DFT results

ordered Ge$_{2.5}$Si$_{0.5}$N$_{4}$ in F$\bar{4}$3m, No. 216
functional: DFT-PBEsol
unit cell volume (56 atoms): 542.0 Å³

In$_{2}$Ga$_{3}$AlAs$_{6}$ in P3m1, No. 156
functional: DFT-PBEsol
unit cell volume: 294.3 Å³
number of formula units Z: 1

Ca$_{2}$Ni$_{3}$CuSi$_{2}$ in P3m1, No. 156
functional: DFT (r2SCAN)
unit cell volume: 135.8 Å³
number of formula units Z: 1
volume per atom: 16.98 Å³

Ti$_{3}$Cd in P6$_{3}$/mmc, No. 194
functional: HSE03
unit cell volume: 142.3 Å³
number of atoms in the cell: 8
volume per atom: 17.79 Å³

SrGa4S7 in C2/c
functional: DFT (r2SCAN)
unit cell volume (48 atoms): 1180 Å³

MnPt$_{2}$Ga in Fm$\bar{3}$m, No. 225
functional: DFT-PBEsol
unit cell volume (16 atoms): 230.8 Å³

In$_{12}$PaSb$_{3}$O$_{28}$ in C2/m, No. 12
functional: hybrid DFT (HSE06)
unit cell volume (Z = 2): 1089 Å³

CaYPt$_{2}$ in P4/mmm, No. 123
functional: r2SCAN+SOC
unit cell volume (4 atoms): 84.41 Å³